CaLaFeWO6 (P1) by r2SCAN+U and HSE06 (remark: signs depend on the cell's orientation) => e11 -0.01 C/m2, e12 -0.25 C/m2, e13 -0.16 C/m2, e14 -0.12 C/m2, e15 0.09 C/m2, e16 -0.04 C/m2
Hf2Ni2Bi (P4/mbm) by r2SCAN => G-modulus 58.5 GPa, Young's modulus (Y) 154 GPa, Poisson's ratio (μ) 0.32, crystal density 13 g/cc, K 139 GPa, elastic anisotropy (universal index) 0.23
Bi3TaO7 (C2221) by r2SCAN => maximum electronic contribution to the Pockels coefficient 0.13 pm/V
Ti6CuTe2 (P-62m) by r2SCAN => ΔHf -0.41 eV atom⁻¹
Sr2NiAgAs4 (Amm2) by r2SCAN => R(450 nm) 37 %, R(550 nm) 41 %, R(633 nm) 47 %, R(650 nm) 49 %
half-Heusler MgCuSb by HSE06 => N(E) within ~0.4 eV of EF 0.091 states/eV per atom
In2GeSe (I-42d), electrons in the conduction band by r2SCAN with spin–orbit coupling (remark: The undoped crystal's own electrons and holes change the coefficient by 10 μV/K or more up to 10¹⁸ per cm³ at 600 K and up to 10¹⁸ at 900 K, and the second set's often at heavier doping and lower temperature too. Those values hang on the gap, and on giving electrons and holes the same relaxation time. r2SCAN usually makes a gap too narrow. HSE06 gives these bands a gap of 0.43 eV) => highest power factor normalised by the relaxation time at room temperature 0.48 ×10¹⁰ W/(m K² s), highest power factor normalised by the relaxation time at 600 K 1.6 ×10¹⁰ W/(m K² s), highest power factor normalised by the relaxation time at 900 K 3.3 ×10¹⁰ W/(m K² s)
La2AgAuO4 (P2), m/n superlattice, m = 2, n = 2 by SG4 => hole effective mass (harmonic mean over directions) 0.711 m0